Calculated properties

* monoclinic Cu3In2GaO6 in C2/m, #12: r2SCAN+U atomic volume 12.7 Å³/atom